First-principles data

- RbNaAgP [No. 11]: r2SCAN+rVV10 conduction-band effective mass 0.29 mₑ
- Y2Zr2S7 [No. 227]: PBEsol conduction-band effective mass 0.36 mₑ
- Mg3ZnS2Te2 [No. 5]: r²SCAN conduction-band effective mass 0.21 mₑ
- BaMg2P2 [No. 139]: TASK conduction-band effective mass 0.30 mₑ
- PbWO4 [No. 141]: r²SCAN conduction-band effective mass 0.92 mₑ
- BaNpO2(PO4)·H2O [P21/c]: r²SCAN conduction-band effective mass 32.00 mₑ
- Ga2Al3As5 [No. 8]: vdW-DF3-opt1 conduction-band effective mass 0.07 mₑ
- Li2PdP4O12 [No. 2]: r²SCAN conduction-band effective mass 27.00 mₑ